compound; symmetry; method; calculated insulating-spin bandgap [eV]
Sr2Ca2Co3FeO12; Pm; r2SCAN+U; 0.66
Br2 Cu3 F6 Sn1; C2/m, No. 12; r2SCAN+U; 2.10
Cu2 I1 O1; I-42d, No. 122; DFT (r2SCAN); 1.88
strontium chromium rhenium oxide; Fm-3m, No. 225; r2SCAN+U; 2.52